With PBEsol+DMFT, we obtain for Zr4Nb4SiGe3 in I4mm a coefficient of the T-linear term in the electronic heat capacity of 14.77 mJ/(mol K²). Calculations on Mg3Al2Se6 in R-3m with r2SCAN+rVV10, harmonic yield an ω_upper/ω_lower of the lowest phonon gap (r2SCAN, 1 if none) of 1.17, a zero-point energy (r2SCAN) of 35.7 meV per atom and a phonon entropy at 298 K calculated with r2SCAN of 348 J/(mol K). With r2SCAN, we obtain for monoclinic ScAu8Ga2 intermetallic in C2/m a ΔE_hull of 57 meV per atom, an energy of cohesion of 3.66 eV per atom, an electronic density of states at the Fermi level N(EF) of 0.19 per eV per atom, an unrenormalised electronic heat capacity coefficient of 5.0 mJ/(mol K²), a mass density of 14.72 g/cm^3 and a ΔHf (incl. SOC) of -0.302 eV per atom. With r2SCAN, we obtain for monoclinic Hf3CoGe3 (hafnium cobalt germanide) in C2/m a ΔE_hull of 4 meV per atom, an energy of cohesion of 5.73 eV per atom, an electronic density of states at the Fermi level N(EF) of 0.39 per eV per atom, an unrenormalised electronic heat capacity coefficient of 6.51 mJ/(mol K²), a mass density of 11.43 g/cm^3 and a ΔHf (incl. SOC) of -0.663 eV per atom. Calculations on Sc2Cr4Fe3C3 in C2/c with r2SCAN yield a ΔE_hull of 109 meV per atom, an energy of cohesion of 5.05 eV per atom, an electronic density of states at the Fermi level N(EF) of 0.63 per eV per atom, an unrenormalised electronic heat capacity coefficient of 17.9 mJ/(mol K²) and a mass density of 5.92 g/cm^3. Calculations on Mn in R-3m with PBEsol+DMFT yield a coefficient of the T-linear term in the electronic heat capacity of 5.157 mJ/(mol K²). Experimentally, Mn (I-43m) has a Sommerfeld coefficient of 14 mJ/(mol K²) (low-temperature calorimetry). With r2SCAN, we obtain for cubic BaPdGa intermetallic in P213 a ΔE_hull of 0.0 meV per atom, an energy of cohesion of 3.70 eV per atom, an electronic density of states at the Fermi level N(EF) of 0.64 per eV per atom, an unrenormalised electronic heat capacity coefficient of 4.53 mJ/(mol K²) and a mass density of 6.36 g/cm^3. With r2SCAN, we obtain for amorphous Ni50W50 (remark: a learned potential made the glass) a vibrational entropy (300 K) of 4.11 k_B per atom and a zero-point vibrational energy (ZPVE) of 31.2 meV per atom. With PBEsol, we obtain for hexagonal Cu3Al intermetallic in P63/mmc a lowest ω_opt(Γ) (< 0 if imaginary) of 122.1 cm-1, an αV/3 (300 K) of 14.14 ppm/K, a linear thermal expansion coefficient perpendicular to the c axis at room temperature of 14.10 ppm/K, a c-axis coefficient of thermal expansion (CTE) at room temperature of 14.22 ppm/K, an average Grüneisen parameter at room temperature of 1.999 and a heat capacity at constant pressure (300 K) of 95.72 J/(mol K). As measured, Cu3Al (phase not stated) has a heat capacity of 97.24 J/(mol K) (290 to 373 K, mean over 17-100 C). Calculations on amorphous Si55La25Ti20 oxide with r2SCAN+rVV10 (remark: a learned potential made the glass) yield a vibrational entropy (300 K) of 2.12 k_B per atom and a zero-point vibrational energy (ZPVE) of 86.5 meV per atom. Calculations on scheelite-type hafnium germanate (HfGeO4) with r2SCAN yield a Cv(50 K) of 12.0 J/(mol K), a Cv(100 K) of 39.0 J/(mol K), a Cv(200 K) of 81.6 J/(mol K), a Cv(298 K) of 106.8 J/(mol K), a Cv(600 K) of 135.6 J/(mol K) and a Cv(1000 K) of 144.0 J/(mol K). Calculations on PtO2(O2) in C2/m with r2SCAN+rVV10 yield a phonon entropy Sph(50 K) of 19.5 J/(mol K), a phonon entropy Sph(100 K) of 49.0 J/(mol K), a phonon entropy Sph(200 K) of 93.5 J/(mol K), a phonon entropy Sph(298 K) of 127.5 J/(mol K), a phonon entropy Sph(600 K) of 199.5 J/(mol K) and a phonon entropy Sph(1000 K) of 259.0 J/(mol K). With r2SCAN+rVV10, we obtain for orthorhombic Ba2BiS3 (barium bismuth sulfide) in Immm a ΔE_hull of 73 meV per atom, an energy of cohesion of 4.41 eV per atom, an electronic density of states at the Fermi level N(EF) of 0.09 per eV per atom, an unrenormalised electronic heat capacity coefficient of 1.26 mJ/(mol K²), a mass density of 5.36 g/cm^3 and a ΔHf (incl. SOC) of -1.673 eV per atom. Calculations on Sr12InGa6 in Im-3 with r2SCAN yield a ΔE_hull of 78 meV per atom, an energy of cohesion of 2.48 eV per atom, an electronic density of states at the Fermi level N(EF) of 0.91 per eV per atom, an unrenormalised electronic heat capacity coefficient of 40.9 mJ/(mol K²) and a mass density of 3.72 g/cm^3. Calculations on InTi2N MAX phase with r2SCAN yield a Cv(50 K) of 14.0 J/(mol K), a Cv(100 K) of 40.0 J/(mol K), a Cv(200 K) of 69.6 J/(mol K), a Cv(298 K) of 82.8 J/(mol K), a Cv(600 K) of 94.8 J/(mol K) and a Cv(1000 K) of 98.0 J/(mol K). With PET-MAD, harmonic, on a structure that the potential relaxed and DFT didn't, we obtain for orthorhombic La2MgPtSe5 (lanthanum magnesium platinum selenide) in Pnma a MLIP ratio of the top to the bottom of the first phonon gap (1 if gapless) of 1, a MLIP zero-point energy E_ZPE of 24.4 meV per atom and a vibrational entropy at 298 K from a machine-learning potential of 351.9 J/(mol K). Calculations on tetragonal BaMg2AuIn intermetallic in I4mm with r2SCAN yield a ΔE_hull of 65 meV per atom, an energy of cohesion of 2.75 eV per atom, an electronic density of states at the Fermi level N(EF) of 0.72 per eV per atom, an unrenormalised electronic heat capacity coefficient of 8.50 mJ/(mol K²), a mass density of 5.99 g/cm^3 and a ΔHf (incl. SOC) of -0.505 eV per atom. Calculations on orthorhombic HfNi2Si2 (hafnium nickel silicide) in Fmmm with PET-OMAD-S (machine-learned potential) yield an αV/3 (300 K) of 9.056 ppm/K, an average Grüneisen parameter at room temperature of 1.743, a heat capacity at constant pressure (300 K) of 110.45 J/(mol K) and an entropy S at T = 298.15 K of 131.90 J/(mol K). With PBEsol+DMFT, we obtain for tetragonal Fe2AgAl3 intermetallic in P4/mmm a coefficient of the T-linear term in the electronic heat capacity of 25.164 mJ/(mol K²). With r2SCAN, we obtain for V3CrAl2 in Cmmm a ΔE_hull of 84 meV per atom, an energy of cohesion of 4.29 eV per atom, an electronic density of states at the Fermi level N(EF) of 0.55 per eV per atom, an unrenormalised electronic heat capacity coefficient of 7.86 mJ/(mol K²) and a mass density of 5.02 g/cm^3. Calculations on Ca3In3SnBi2 in P-62m with r2SCAN+rVV10 yield a ΔE_hull of 101 meV per atom, an energy of cohesion of 3.11 eV per atom, an electronic density of states at the Fermi level N(EF) of 0.44 per eV per atom, an unrenormalised electronic heat capacity coefficient of 9.27 mJ/(mol K²), a mass density of 6.22 g/cm^3 and a ΔHf (incl. SOC) of -0.529 eV per atom. With r2SCAN+rVV10, we obtain for amorphous Hf0.68Zr0.17Al0.1Si0.05O0.78N0.78 (remark: a learned potential made the glass) a vibrational entropy (300 K) of 2.33 k_B per atom and a zero-point vibrational energy (ZPVE) of 71.8 meV per atom. With PET-MAD, harmonic, at constant volume, on a structure that the potential relaxed and DFT didn't, we obtain for orthorhombic Zr2SiN4 in Fddd a harmonic heat capacity at 298 K by a learned potential of 118.3 J/(mol K). Calculations on rhombohedral Ba3SrRhO6 (barium strontium rhodium oxide) in R-3c with r2SCAN yield a phonon entropy Sph(50 K) of 28 J/(mol K), a phonon entropy Sph(100 K) of 89 J/(mol K), a phonon entropy Sph(200 K) of 205 J/(mol K), a phonon entropy Sph(298 K) of 294 J/(mol K), a phonon entropy Sph(600 K) of 471 J/(mol K) and a phonon entropy Sph(1000 K) of 607 J/(mol K).